{"compound": "Cd5S4Se", "space_group": "R3m", "system": "at 2 GPa", "method": "Stillinger-Weber (force field)", "softest optical mode frequency at q = 0 (negative if unstable) [cm⁻¹]": 50.13}
{"compound": "wurtzite-derived N2SiZn", "method": "PBEsol", "average volume per atom [Å³ per atom]": 10.2}
{"compound": "C12H14CuN4O5", "space_group": "C2", "method": "r2SCAN+rVV10", "electric field gradient (EFG) Vzz at copper nuclei [×10²¹ V/m²]": -11.7, "η of the EFG at Cu": 0.32, "absolute value of the nuclear quadrupole coupling constant of copper [MHz]": 62.2, "highest ν_NQR(Cu) [MHz]": 31.6}
{"compound": "Cl6KNaSn2", "space_group": "R3", "method": "HSE06", "calculated largest gap near EF [eV]": 4.246, "calculated gap between the highest occupied and lowest unoccupied levels [eV]": 4.246}
{"compound": "BaIn", "space_group": "I4/mmm", "method": "r2SCAN", "reflectivity at 450 nm [%]": 44, "reflectivity at 550 nm [%]": 45, "reflectivity at 633 nm [%]": 55, "reflectivity at 650 nm [%]": 56}
{"compound": "Ca3InP3", "space_group": "Pnma", "system": "electron transport", "method": "HSE06+SOC", "peak τ-scaled power factor σS²/τ at 300 K under the constraint abs(S) ≥ 100 μV K⁻¹ [×10¹⁰ W/(m K² s)]": 5.6}
{"compound": "AlGe", "space_group": "Cm", "method": "r2SCAN", "nearest-neighbour bond length d(Al–Ge) [angstrom]": 2.49}
{"compound": "AgCuZnSiTe4", "space_group": "I-4", "system": "holes", "method": "r2SCAN+SOC", "remark": "The undoped crystal's own electrons and holes change the coefficient by 10 μV/K or more up to 10¹⁹ per cm³ at 600 K and up to 10¹⁹ at 900 K, and the second set's often at heavier doping and lower temperature too. Those values, of which some even have their sign reversed, hang on the gap, and on giving electrons and holes the same relaxation time. r2SCAN usually makes a gap too narrow. HSE06 gives these bands a gap of 0.79 eV", "S at carrier concentration 1e+18 cm⁻³ and T = 300 K [μV/K]": 356, "S at carrier concentration 1e+19 cm⁻³ and T = 300 K [μV/K]": 199, "S at carrier concentration 1e+20 cm⁻³ and T = 300 K [μV/K]": 102, "S at carrier concentration 1e+21 cm⁻³ and T = 300 K [μV/K]": 39}
{"compound": "alpha-N4Si3", "system": "point defect Be_Si, direct coordinates 0.09 0.83 0.29, Wyckoff symbol 6c", "method": "r2SCAN with HSE06 band edges", "remark": "further charges may be stable", "no. of unpaired electrons for defect charge 0": 2, "no. of unpaired electrons for defect charge -1": 1, "no. of unpaired electrons for defect charge -2": 0.00}
{"compound": "CuGe3Pd2Sr2", "space_group": "Pm", "method": "vdW-DF2", "average DOS within approximately ±0.4 eV of the Fermi level [states/eV per atom]": 0.538}
{"compound": "Li2Na2O4Rh", "space_group": "C2/m", "method": "r2SCAN shifted to the HSE06 gap", "calculated blueshift of the absorption onset from the bandgap [eV]": 0.16, "direct absorption onset at α = 10 μm⁻¹ [eV]": 1.76, "direct absorption coefficient at 589 nm [per μm]": 18, "theoretical maximum power conversion efficiency of a 0.5 μm thick solar cell from direct absorption [%]": 23.5}
{"compound": "BN", "space_group": "F-43m", "system": "S_N-V_B", "method": "HSE06", "complex binding energy (S_N^{•} + V_B^{×} → (S_N-V_B)^{•}, energy released on pairing) [eV]": 2.44, "complex binding energy (S_N^{•} + V_B′′ → (S_N-V_B)′, energy released on pairing) [eV]": 4.22}
{"compound": "Cl7Cu2Pb2", "space_group": "C2/m", "method": "r2SCAN+rVV10", "energy above the ground-state hull [meV atom⁻¹]": 87, "crystal binding energy relative to isolated atoms [eV/atom]": 3.20, "ρ [g/cc]": 4.38, "formation enthalpy with spin-orbit coupling [eV/atom]": -0.997}
{"compound": "NiPdPt2Zr4", "space_group": "Pm", "system": "+1.6% biaxial strain parallel to (001)", "method": "r2SCAN-L", "calculated E_gap [eV]": 0.00}
{"compound": "O5Si2Sr", "space_group": "Cmce", "method": "r2SCAN", "∂Pa/∂T at constant strain at 300 K [MPa/K]": 4.0, "thermal pressure slope ∂Pth/∂T along b at 300 K [MPa/K]": 3.1, "temperature derivative of thermal pressure in the c direction at 300 K [MPa/K]": 3.5}
{"compound": "B2Ba3Pt7", "space_group": "R-3m", "method": "r2SCAN", "shear modulus G [GPa]": 49.3, "tensile modulus [GPa]": 130, "Poisson's ratio σ": 0.32, "ρ [g/cc]": 13.4, "bulk modulus of elasticity [GPa]": 123, "universal anisotropy index A^U": 0.38}
{"compound": "K3WF8", "space_group": "Cmc21", "method": "HSE06", "highest W on-site moment magnitude within atom-centered spheres [μ_B]": 0.48}
{"compound": "CrCu3", "space_group": "Pmmn", "system": "+2% biaxial strain parallel to (001)", "method": "PBEsol", "unit-cell edge length a [angstrom]": 4.274, "b-axis length [angstrom]": 5.340, "lattice constant c [angstrom]": 4.342, "ρ [g/cc]": 8.132, "mean distance to the closest neighbouring atom [angstrom]": 2.513, "minimum first-shell distance around Cu [angstrom]": 2.504}
{"compound": "C5H3Br2N", "space_group": "Pnma", "method": "r2SCAN+rVV10 shifted to the HSE06 gap", "a-axis refractive index at 589 nm": 1.97, "refractive index along the b axis at 589 nm": 1.60, "refractive index n in the crystallographic c direction at λ = 589 nm": 2.11}
{"compound": "ZnGa2SnN4", "space_group": "Pmn21", "method": "r2SCAN", "net magnetization [μ_B/atom]": 0.00}
{"compound": "Al2CoCuPt2Ti2", "space_group": "P-4m2", "method": "LDA", "remark": "not the ground state", "net magnetization [μ_B/atom]": 0.18}
{"compound": "Au3InMg4Sr2", "space_group": "P-4m2", "method": "r2SCAN", "absolute value of the nuclear quadrupole coupling constant of indium [MHz]": 256, "highest ν_NQR(In) [MHz]": 42.7}
{"compound": "AsHgNa3", "space_group": "P21/m", "method": "HSE06", "calculated smallest valence-to-conduction band separation at the same k-point [eV]": 0.55, "calculated band-gap energy (incl. SOC) [eV]": 0.36, "calculated minimum vertical band gap in the presence of SOC [eV]": 0.52}
{"compound": "P2Pt5Y2", "space_group": "P4/mmm", "method": "LDA", "remark": "doubtful: it includes the strain energy of another functional's geometry", "enthalpy of formation [eV/atom]": -1.04}